Calculated properties

* cubic Ca6NSeSn2 in Fm-3m, cubic: r2SCAN+rVV10 G 30.4 GPa, Young's modulus (Y) 75.4 GPa, negative ratio of transverse to axial strain 0.24, mass density 3.52 g/cm3, B 48.5 GPa, universal anisotropy 0.08